First-principles data

orthorhombic Ca$_3$IrN$_3$ (Cmcm, #63) was studied in DFT-PBE, where its density equals 5.32 g/cm³, its energy above competing phases equals -4 meV/atom, its cohesive energy equals 4.80 eV/atom and its states at Fermi level equals 0.50 per eV per atom.